Al2CO (#115) / hybrid DFT (HSE06) / electronic contribution to the dielectric constant: 4.91 / real part of the refractive index: 2.21 / linear birefringence: 0.178 / below-gap reflectance: 0.143 / optical polarizability: 5.99 Å³ per formula unit; vs experiment: Al2CO (hexagonal, P63mc): refractive index = 2.11 (at 589 nm, in the basal plane)
Hg3Rb2Se4 (#72) / hybrid DFT (HSE06) / electronic contribution to the dielectric constant: 5.44 / real part of the refractive index: 2.33 / linear birefringence: 0.215 / below-gap reflectance: 0.160 / optical polarizability: 38.8 Å³ per formula unit